At the DFT-r2SCAN level, MgCd7SSe7 (P3m1) shows a lowest ω_opt(Γ) (< 0 if imaginary) of 17.68 cm^-1, a mean κ_lat (T = 300 K) of 5.123 W/(m·K), a κph(300 K) perpendicular to the c axis of 5.739 W/(m·K), a c-axis κ_lat at 300 K of 3.892 W/(m·K) and a Tr(κL)/3 at 300 K with zero isotopic mass variance of 5.247 W/(m·K).
According to DFT-r2SCAN, Ba1 P3 (No. 12) has a formation energy relative to the convex hull of 34 meV per atom, a cohesive energy per atom of 3.85 eV/atom and a crystallographic density Dx of 3.88 g/cc.
According to DFT-r2SCAN, Ge1 Nb1 Ti1 (No. 129) has an elastic modulus c11 of 218 GPa, an elastic modulus c12 of 151 GPa, an elastic modulus c13 of 99.9 GPa, an elastic modulus c33 of 326 GPa, an elastic modulus c44 of 64.2 GPa and an elastic modulus c66 of 140 GPa.
At the DFT-r2SCAN level, Ge1 Pd2 (No. 139) shows a width of the hyperbolic frequency range of 0.00 eV and a mean ε2 over 800–2500 nm (interband only, no Drude term) of 18.